Calculated properties

Crystal  Space group  Case  Theory  Remark  Result  measured
CSi  -  Hf diffusing interstitially, 3C, q=+4  HSE06  r2SCAN's value in the smaller cell, where this and the later corrections are taken, differs from the larger cell's by 0.23 eV; this method missed its lab check  three-dimensional diffusion barrier 2.64 eV  -
cubic Nb  Im-3m, no. 229  N diffusing interstitially, bcc  r2SCAN  -  three-dimensional migration energy 1.46 eV  -
Al2O3  -  Cu diffusing interstitially, θ-phase, q=+1  RPA+ on r2SCAN's orbitals  this method missed its lab check  migration energy along the [0 1 0] direction 0.04 eV  -
HfO2  -  Al diffusing interstitially, polar orthorhombic, q=+1  RPA+ on r2SCAN's orbitals  this method missed its lab check  migration energy along the [0 0 1] direction 2.10 eV  -
LaV3O9  P21/m  La migration by the vacancy mechanism, charge: 3, path: the easiest  r2SCAN on a learned potential's paths  -  migration energy ΔEm 2.51 eV  -
Cu  Fm-3m  Ti migration by the vacancy mechanism, fcc, on Cu's site, paired with a vacancy of Cu  r2SCAN  -  three-dimensional migration energy 0.72 eV; peak energy of the highest guest-atom jump 0.55 eV; Q (diffusion) 1.84 eV; monovacancy formation energy 1.18 eV; Eb (solute–vacancy, positive = attractive) 0.06 eV  Cu (Fm-3m): activation energy of diffusion = 2.03 eV (for Ti, dilute)
TeZn  -  Si diffusing interstitially, zinc-blende, q=0  RPA+ on HSE06's orbitals  this method missed its lab check  three-dimensional diffusion barrier 0.61 eV  -
tetragonal B2BaRh2  I4/mmm, no. 139  B diffusing interstitially, path: the easiest  r2SCAN on a learned potential's paths  -  migration energy ΔEm 1.95 eV  -
GeO2  -  diffusion of Ge-site Y via Ge vacancies, rutile, q=-5  RPA+ on HSE06's orbitals  The guest and the vacancy have formal charges of one sign, so they may repel, and be kept together only by the definition; this method missed its lab check  migration energy within the (1 1 0) plane 2.66 eV  -
CoSi2  Fm-3m  C migration by the interstitial mechanism, fluorite-type  r2SCAN  The final single points moved r2SCAN's barrier by -0.31 eV, so it depends on the k-points, or on which electronic state a run finds; In r2SCAN a form with the displaced host atom further from the guest, or the host further rearranged, lies up to 0.5 eV below the lowest compact form  migration energy barrier E_mig (for transport at least along [0 1 1]) 1.12 eV  -
AlAs  -  diffusion of As-site S via As vacancies, zinc-blende, q=-2  r2SCAN  this method missed its lab check  three-dimensional diffusion barrier 2.84 eV  -
Ir  Fm-3m  Mo migration by the vacancy mechanism, fcc, on Ir's site, paired with a vacancy of Ir  r2SCAN  -  three-dimensional migration energy 2.87 eV; peak energy of the highest guest-atom jump 2.87 eV; Q (diffusion) 4.57 eV; monovacancy formation energy 1.58 eV; Eb (solute–vacancy, positive = attractive) -0.12 eV  -
ullmannite-type IrSSb  -  S diffusion via vacancies, ion charge: -2, path: the easiest  HSE06 on a learned potential's paths  -  migration energy ΔEm 3.47 eV  -
Y2O3  -  Si migration by the interstitial mechanism, bixbyite, charge +4  r2SCAN  this method missed its lab check  three-dimensional diffusion barrier 2.96 eV  -
GaN  -  Fe diffusing interstitially, wurtzite, q=+1, unpaired electrons: 3  CCSD(T) embedded in RPA+  In earlier runs, with structures that HSE06 relaxed itself, its barrier was 0.96 eV, so r2SCAN's may not suit this or the later methods; The program warned of embedding_open_shell_cut; this method missed its lab check  migration energy within the (0 0 1) plane 0.84 eV  -
orthorhombic HfO3Sr  Pnma, no. 62  O diffusion via vacancies, ion charge: -2, path: the easiest  r2SCAN on a learned potential's paths  -  migration energy ΔEm 0.66 eV  -
hexagonal Co  P6_3/mmc, no. 194  diffusion of Co-site vanadium via Co vacancies, hcp  r2SCAN  In r2SCAN this host's supercell distorts by itself, as its close-packed layers shift by about 0.02 Å into pairs, which gains about 0.3 eV  three-dimensional migration energy 0.85 eV; peak energy of the highest guest-atom jump 0.31 eV; Q (diffusion) 2.66 eV  Co (phase not stated): activation energy of diffusion = 222.1 kJ/mol (for V, 1373 to 1573 K, chemical diffusion, 0-17 at% V)
cubic Al5O12Y3  Ia-3d, no. 230  Sb diffusing interstitially, garnet, q=-1  r2SCAN  In r2SCAN a form with the displaced host atom further from the guest, or the host further rearranged, lies up to 0.4 eV below the lowest compact form; The lowest form's or the saddle's largest moves, in the smaller cell and then in HSE06, add up to over 0.8 Å, so HSE06's value is less sure  three-dimensional migration energy 0.72 eV  -
In2O3  -  Ar diffusing interstitially, bixbyite, q=0  HSE06  r2SCAN's value in the smaller cell, where this and the later corrections are taken, differs from the larger cell's by 0.27 eV; this method missed its lab check  three-dimensional diffusion barrier 2.48 eV  -
thortveitite-type Ge2O7Sc2  C2/m, no. 12  Sc diffusion via vacancies, ion charge: 3, path: the easiest  HSE06 on a learned potential's paths  -  migration energy ΔEm 1.77 eV  -
alpha-Fe2O3  -  Fe diffusion via vacancies, ion charge: 3, path: the easiest  r2SCAN+U on a learned potential's paths  -  migration energy ΔEm 1.54 eV  -
tetragonal OSn  P4/nmm, no. 129  Be diffusing interstitially, tetragonal, q=+2  r2SCAN  -  migration barrier within the (0 0 1) plane 0.88 eV; three-dimensional diffusion barrier (upper limit) 2.09 eV  -
cubic Mo  Im-3m, no. 229  diffusion of Mo-site Pt via Mo vacancies, bcc  r2SCAN  -  three-dimensional migration energy 1.51 eV; peak energy of the highest guest-atom jump 0.95 eV; Q (diffusion) 3.93 eV; monovacancy formation energy 3.07 eV; Eb (solute–vacancy, positive = attractive) 0.65 eV  -
delta-Sb2Te  -  Sb diffusion via vacancies, path: the easiest  r2SCAN+rVV10 on a learned potential's paths  -  migration energy ΔEm 1.60 eV  -
N4Si3  -  C diffusing interstitially, β-phase, q=-2  RPA+ on HSE06's orbitals  this method missed its lab check  migration energy along the [0 0 1] direction 1.68 eV  -
cubic AuNi4Sc  F-43m, no. 216  Ni diffusion via vacancies, path: the easiest  r2SCAN on a learned potential's paths  -  migration energy ΔEm 0.92 eV  -
tetragonal O2Ti  I4_1/amd, no. 141  Ru diffusing interstitially, anatase, q=+4, unpaired electrons: 2  r2SCAN  -  three-dimensional migration energy 1.43 eV  -
cubic SeZn  F-43m, no. 216  In diffusing interstitially, zinc-blende, q=+3  r2SCAN  -  three-dimensional migration energy 1.70 eV  -
hexagonal S2W  P6_3/mmc, no. 194  F diffusing interstitially, bulk 2H, q=-1  HSE06  r2SCAN's barrier changed by -0.12 eV from the smaller supercell to the larger, so it may not be converged in the cell's size  migration barrier within the (0 0 1) plane 1.26 eV  -
GeSi  -  Mn diffusing interstitially, ordered zinc-blende, q=+1, unpaired electrons: 4  r2SCAN  -  three-dimensional diffusion barrier 0.51 eV  -
BAs  -  Zn migration by the interstitial mechanism, zinc-blende, charge +2  HSE06  this method missed its lab check  three-dimensional diffusion barrier 1.52 eV  -
BaO  -  Ba diffusion via vacancies, rock-salt, q=-2  HSE06  not checked against measurements  migration energy for a single jump over the shortest distance (3.92 Å) 1.16 eV  -